First-principles data

Within r²SCAN+U, Cs2UTeI5 (space group I4mm) is found to have a total magnetic moment per atom of 0.0 Bohr magnetons per atom.
Within DFT-r2SCAN, NaPbVO5 (space group C2/c) is found to have an average atomic basin volume of sodium from Bader analysis of 9.2 Å^3, an average atomic basin volume of lead from Bader analysis of 13.7 Å^3, an average atomic basin volume of vanadium from Bader analysis of 7.5 Å^3 and an average atomic basin volume of oxygen from Bader analysis of 16.3 Å^3.